r2SCAN+rVV10 predicts that fcc Sn has a unit-cell volume of 107.3 Å³ and a number of atoms in the cell of 4.
r2SCAN+D4 predicts that PNH3Br3 [P-1] has a unit cell volume of 320.2 Å³ and a number of atoms in the cell of 16.
HSE06 gives Sb4GaNAs4 [I-4] a cell volume V of 486.3 Å³, a number of atoms in the cell of 20 and a volume per atom of 24.32 Å³.
r2SCAN gives Sc6MnPt5 [Immm] a unit cell volume (Z = 2) of 432.5 Å³ and a volume per atom of 18.02 Å³.
r2SCAN gives Nb2N [I41/amd] a volume of the conventional unit cell (Z = 4) of 159.8 Å³.
GAM predicts that InTlBi2 [I-42d] has a cell volume V (Z = 4) of 731.1 Å³.
r2SCAN predicts that Na2AgHgF6 [P21/c] has a unit-cell volume of 291.6 Å³ and a number of formula units Z of 2.
PBEsol gives Sc4SiGeS2 [P2/m] a unit-cell volume (8 atoms) of 148.3 Å³.
r2SCAN+rVV10 gives K6IBr5 [C2/m] a conventional cell volume (Z = 2) of 870.7 Å³.
PET-MAD-S 1.6 (machine-learned potential) predicts that SrMgI4 [R-3m] has a cell volume V (hexagonal axes) of 702.1 Å³ and a number of formula units Z of 3.
r2SCAN+D4 gives ZrSiTe [P4/nmm] a unit-cell volume of 135.6 Å³, a number of atoms in the cell of 6 and a volume per atom of 22.60 Å³.
HISS gives Mg4Pt3AuAlGa [P1] a unit cell volume of 177.1 Å³ and a number of atoms in the cell of 10.